Within PBEsol, with the gap widened to HSE06's, CuZn2InSe4 (space group I-42m) is found to have an electronic part of the relative permittivity after widening the bandgap to that of HSE06 of 7.5 and an ε_static (E_g widened to the HSE06 value) of 10.7.